First-principles data

crystal  symmetry  method  result
Hf2CoRh  P4/mmm  r2SCAN  absorptive part of the interband relative permittivity at 0.5 eV 40; absorptive part of the interband relative permittivity at 0.75 eV 31; absorptive part of the interband relative permittivity at 1 eV 21; absorptive part of the interband relative permittivity at 1.25 eV 17; absorptive part of the interband relative permittivity at 1.5 eV 14; absorptive part of the interband relative permittivity at 2 eV 15
W5Sb4  I4/m  r2SCAN  absorptive part of the interband relative permittivity at 3 eV 15; absorptive part of the interband relative permittivity at 5 eV 14